Computed values

Task: estimate the r2SCAN result for CuAs2O6 (space group C2/m).
Answer: vib. free energy (50 K) 81 meV per atom, vib. free energy (100 K) 80 meV per atom, vib. free energy (200 K) 74 meV per atom, vib. free energy (298 K) 62 meV per atom and vib. free energy (1000 K) -156 meV per atom

Task: estimate the HSE06 result for C₁₁H₁₈O₄ (space group P2₁).
Answer: calculated bandgap 6.2 eV

Q: What does r²SCAN+SOC give for La₂SiO₄CN₂ (space group P2₁/c)?
A: The valence-band spin splitting Δ_v is 0.00 meV, the k-linear spin-splitting coefficient of the valence band is 0.00 eV Å, the spin-splitting energy ΔE (CB) is 0.00 meV and the conduction band spin splitting parameter α_c is 0.00 eV Å.

Q: What does r²SCAN and r²SCAN+rVV10 give for Re₂O₁₃S₂ (space group Pba2) (remark: signs depend on the cell's orientation)?
A: The optical-phonon contribution to the Pockels tensor element r51 is -5.98 pm/V, the optical-phonon contribution to the Pockels tensor element r42 is -4.84 pm/V, the optical-phonon contribution to the Pockels tensor element r23 is 0.23 pm/V, the optical-phonon contribution to the Pockels tensor element r13 is 0.42 pm/V and the optical-phonon contribution to the Pockels tensor element r33 is 1.34 pm/V.